DFT results

r2SCAN meta-GGA run on CrK2As2 (space group Ibam) finished: mean-field ordering temperature = 1380 K, Weiss constant θ = 1380 K, bandwidth of the spin-wave dispersion = 607 meV
r2SCAN meta-GGA run on IrY3O7 (space group Cmcm) finished: mean-field ordering temperature = 96 K, Weiss constant θ = -103 K, bandwidth of the spin-wave dispersion = 30 meV, maximum spin-wave velocity = 14 km/s, slowest spin-wave velocity vsw = 7.0 km/s
r2SCAN+U run on Cu2NaH3S2O10 (space group C2/m) finished: mean-field ordering temperature = 2.1 K, Weiss constant θ = 0.43 K, bandwidth of the spin-wave dispersion = 1.5 meV, maximum spin-wave velocity = 0.52 km/s, slowest spin-wave velocity vsw = 0.05 km/s
r2SCAN meta-GGA run on CuAgTl2Cl5 (space group Cmc21) finished: mean-field ordering temperature = 135 K, Weiss constant θ = 133 K, bandwidth of the spin-wave dispersion = 249 meV
r2SCAN+U run on Ta2FeSr3O9 (space group C2/m) finished: mean-field ordering temperature = 6.2 K, Weiss constant θ = -7.9 K
r2SCAN+U run on VZn2O4 (space group Imma) finished: mean-field ordering temperature = 42 K, Weiss constant θ = -44 K, bandwidth of the spin-wave dispersion = 21 meV, maximum spin-wave velocity = 8.6 km/s
r2SCAN meta-GGA run on Fe2La2C3 (space group C2/m) (remark: The state that began with all its spins parallel has lost its moments, and lies 112 meV per spin above this order in r2SCAN, which is far less than parallel spins do in the model. So its spins don't follow the model, and none of these values can be relied on) finished: mean-field ordering temperature = 880 K, Weiss constant θ = -1430 K, bandwidth of the spin-wave dispersion = 275 meV, maximum spin-wave velocity = 120 km/s
r2SCAN meta-GGA run on BaLa2NiO5 (space group Immm) finished: mean-field ordering temperature = 254 K, Weiss constant θ = -238 K, bandwidth of the spin-wave dispersion = 71 meV, maximum spin-wave velocity = 42 km/s
r2SCAN meta-GGA run on Zr2InBa3O9 (space group P-3m1) finished: mean-field ordering temperature = 94 K, Weiss constant θ = 94 K, bandwidth of the spin-wave dispersion = 610 meV
r2SCAN meta-GGA run on IrZrBa2O6 (space group Fm-3m) finished: mean-field ordering temperature = 342 K, Weiss constant θ = 342 K, bandwidth of the spin-wave dispersion = 247 meV
r2SCAN meta-GGA run on PtMgSr2O6 (space group R-3) finished: mean-field ordering temperature = 176 K, Weiss constant θ = 176 K, bandwidth of the spin-wave dispersion = 103 meV
r2SCAN meta-GGA run on AlSc2 (space group P63/mmc) finished: mean-field ordering temperature = 156 K, Weiss constant θ = 156 K, bandwidth of the spin-wave dispersion = 202 meV